When trigonal Mo3S4Te2 in P3m1 is calculated with r2SCAN+D3(BJ), the volume of the unit cell is 186.3 Å³, the number of atoms in the cell is 9 and the volume per atom is 20.70 Å³.